cubic ZrAg₂Sn (space group Fm3̄m) by PBEsol => unit cell volume (16 atoms) 307.6 Å³
monoclinic Sm₂Dy₃Ge₄ (space group P2₁/c) by r2SCAN => cell volume (18 atoms) 441.4 Å³
hexagonal KNbS₂ (space group P6₃/mmc) by PET-MAD-S 1.6 (machine-learned potential) => volume of the conventional unit cell (Z = 2) 161.4 Å³, volume per atom 20.18 Å³
monoclinic Sc₃InN₄ (space group C2/m) by PBE => unit-cell volume (16 atoms) 190.8 Å³
monoclinic CsKNa₂Se₂ (space group P2₁/m) by MACE-MPA-0 (machine-learned potential) => cell volume 387.9 Å³, number of formula units Z 2, volume per atom 32.33 Å³
wurtzite CdTe (space group P63mc) by r2SCAN => conventional cell volume 140.8 Å³, number of formula units Z 2, volume per atom 35.21 Å³
hexagonal Ti₂GeN (space group P6₃/mmc) by OFR2 => unit cell volume 101.0 Å³, number of formula units Z 2
SrRu2P2 (space group I4/mmm) by r2SCAN => conventional cell volume 184.5 Å³, number of formula units Z 2
trigonal Pt₂Al₃ (space group P3̄m1) by PBEsol => volume of the conventional unit cell (Z = 1) 79.34 Å³, volume per atom 15.87 Å³
rhombohedral YB (space group R3̄m) by r2SCAN+rVV10 => unit cell volume (hexagonal axes) 403.4 Å³, number of atoms in the cell 24
wurtz-kesterite Li₂ZnSnS₄ by r2SCAN+rVV10 => cell volume V (Z = 2) 337.4 Å³, volume per atom 21.09 Å³
MgTe3 (space group P-421m) by PBEsol => cell volume V 262.2 Å³, number of atoms in the cell 8
triclinic LaWO₃N (space group P1) by r2SCAN+rVV10 => unit cell volume (12 atoms) 169.8 Å³, volume per atom 14.15 Å³
hexagonal CoPt₂ (space group P6₃/mmc) by r2SCAN => unit cell volume 85.20 Å³, number of atoms in the cell 6, volume per atom 14.20 Å³
InSn (space group Pm-3m) by r2SCAN+SOC => unit cell volume 53.87 Å³, number of atoms in the cell 2, volume per atom 26.93 Å³
orthorhombic NaTiO(BO₃) (space group Pnma) by r2SCAN => unit cell volume (28 atoms) 310.2 Å³